First-principles data

## Fe$_{4}$O$_{5}$ in Cmcm
r2SCAN meta-GGA results
conventional cell volume (36 atoms): 351.4 Å³
volume per atom: 9.760 Å³

## CdPd$_{5}$Zn$_{2}$ in P4$_{2}$/mmc
DFT (PBEsol) results
unit cell volume (16 atoms): 235.3 Å³

## SrLi2InGe in I4mm
PET-OMAD-S (machine-learned potential) results
unit cell volume (10 atoms): 235.3 Å³

## Li3Sc3Ge2As in P-62m
DFT (PBEsol) results
cell volume: 152.5 Å³
number of atoms in the cell: 9

## Th$_{3}$Ni$_{3}$Sb$_{4}$ in I$\bar{4}$3d
r2SCAN+rVV10 results
unit cell volume: 878.8 Å³
number of atoms in the cell: 40
volume per atom: 21.97 Å³

## Hf$_{2}$ZrPd$_{4}$Ge$_{2}$Si$_{2}$ in Immm
PET-OMat-S (machine-learned potential) results
conventional cell volume (22 atoms): 365.5 Å³
volume per atom: 16.61 Å³

## AgCuSn$_{2}$S$_{4}$ in Fmm2
r2SCAN meta-GGA results
unit cell volume: 730.2 Å³
number of atoms in the cell: 32
volume per atom: 22.82 Å³

## CSe$_{2}$ in P4$_{2}$/mnm
DFT-LDA results
remark: doubtful: it relaxed to a cell whose proportions differ from the given one's by over 8%
unit cell volume: 157.9 Å³
number of formula units Z: 2